Calculated properties

At the PET-OMat-S (machine-learned potential) level, NbRhPt3 (#63) shows a formation energy of -0.54 eV/atom. According to r2SCAN+rVV10, YIn2GaI6 (#146) has a formation energy of -0.86 eV/atom. According to r2SCAN+U, FePaMoO6 (#163) has a formation energy of -2.49 eV/atom. According to r2SCAN, ScZr3Co8 (#160) has a formation energy of -0.23 eV/atom. At the r2SCAN+rVV10 level, Na3TeCl7 (#8) shows a formation energy of -1.47 eV/atom. At the rev-vdW-DF2 level, Si24TeSe47 (#1) shows a formation energy of -0.36 eV/atom. According to r2SCAN+U, Ba3FeSb2O9 (C2/m) has a formation energy of -2.39 eV/atom. At the r2SCAN level, CaEu(OH)2I2 (Cm) shows a formation energy of -1.99 eV/atom. According to r2SCAN+U, NaMg5Ni2O8 (R-3m) has a formation energy of -2.38 eV/atom. At the r2SCAN level, SrPdZn2In (#44) shows a formation energy of -0.45 eV/atom. At the rev-vdW-DF2 level, PtMo2Se4Te2 (#156) shows a formation energy of -0.25 eV/atom. At the r2SCAN level, HfZr3Ti3Tl (#156) shows a formation energy of 0.04 eV/atom. According to r2SCAN, Fe2Pt3 (#43) has a formation energy of -0.24 eV/atom. At the r2SCAN+U level, Ba5Gd8Co4O21 (I4/m) shows a formation energy of -3.07 eV/atom. According to PBEsol, Ti4NbN4 (#87) has a formation energy of -1.72 eV/atom. According to r2SCAN+rVV10, Rb2Er2TeS6 (#12) has a formation energy of -1.58 eV/atom. At the PBEsol level, MgSc2SiO6 (#146) shows a formation energy of -3.17 eV/atom. According to r2SCAN, Fe5Al3B2 (#127) has a formation energy of -0.16 eV/atom. According to r2SCAN+rVV10, KPSe2S (#71) has a formation energy of -0.66 eV/atom. At the r2SCAN level, SrNiPt2Ga4 (R-3m) shows a formation energy of -0.64 eV/atom. According to r2SCAN, Gd3WO6Cl3 (#176) has a formation energy of -3.09 eV/atom. According to r2SCAN, Na9Li4Fe3Zr3Ti5O27 (#1) has a formation energy of -2.64 eV/atom. At the r2SCAN+rVV10 level, SnIrTe4 (#12) shows a formation energy of -0.25 eV/atom. At the r2SCAN level, Ag5Zn6 (#71) shows a formation energy of 0.00 eV/atom.